Calculated properties

When cubic FePt [Pm-3m] is calculated with DFT (PBEsol) (remark: not the ground state), the net moment is 3.39 μB/formula unit.